DFT (r2SCAN) predicts that monoclinic Sr$_{2}$Pd$_{6}$CuSi (space group C2/m, #12) has an ε$_{2}$^inter(0.5 eV) of 37, an ε$_{2}$^inter(0.75 eV) of 17, an ε$_{2}$^inter(1 eV) of 16, an ε$_{2}$^inter(1.25 eV) of 20, an ε$_{2}$^inter(1.5 eV) of 19 and an ε$_{2}$^inter(2 eV) of 20.